DFT results

At the r2SCAN+rVV10 and r2SCAN level, Zn2TeSe [P3m1, trigonal] shows a Fröhlich α (electrons) of 0.323, an Eb (electron polaron) of 9.0 meV, an electron-polaron mass m_pol of 0.14 mₑ, a hole Fröhlich parameter αh of 0.661, a binding energy of the hole polaron of 19 meV and a polaron-renormalised hole mass of 0.71 mₑ.
At the r2SCAN meta-GGA level, Rb3AcNb2O8 [P-3m1] shows a valence-band separation Ev1 − Ev2 of 0.00 eV.
At the r2SCAN meta-GGA level, Ba2Pd2Cu15 [R-3m, rhombohedral] shows a N(EF) of 0.30 per eV per atom.
At the DFT (PBEsol) level, SnGe [P-6m2, hexagonal] shows a min. optical phonon freq. at Γ (imag. as negative) of 25.68 cm⁻¹.
According to r2SCAN+U shifted to the HSE06 gap, Ce(OH)2F [P21/m] has a principal refractive index at 589 nm (axis close to the bc-plane normal) of 1.68, a n at 589 nm along the indicatrix axis 5° from the crystallographic c axis of 1.68 and a b-axis refractive index at 589 nm of 1.70.
At the HSE06 + SOC level, p-type carriers in stannite CuZn2InS4 shows a peak thermoelectric power factor per relaxation time at 300 K for a thermopower magnitude of 100 μV/K or more of 17 ×10¹⁰ W/(m K² s).
According to r2SCAN meta-GGA, wurtz-stannite Li2CdGeO4 (at a temperature of 300 K) has an upper cut-off frequency enclosing 50% of the integrated spectral thermal conductivity κ(ω) of 50 cm⁻¹ and an upper cut-off frequency enclosing 90% of the integrated spectral thermal conductivity κ(ω) of 171 cm⁻¹.
According to r2SCAN+rVV10, single-layer ZrSe2/V(110) (remark: the sheet didn't stay whole) has an unrelaxed work of separation W_sep of 2.39 J m-2, an out-of-plane spacing between the 2D layer and the electrode of 1.98 angstrom, a contact work function of 4.97 eV and a VL shift on addition of the two-dimensional layer of -0.0661 eV.